First-principles data

Within r²SCAN, Zr₄PtGa in I422 is found to have a shear modulus of elasticity of 24.0 GPa, a Young's modulus of 67.8 GPa, a transverse contraction ratio of 0.41, a ρ of 8.60 g/cc, an incompressibility K of 128 GPa and an elastic anisotropy (universal index) of 4.5. MgCr₂O₂(PO₄)₂ in P-1 was studied in HSE06, where its theoretical bandgap energy equals 1.22 eV.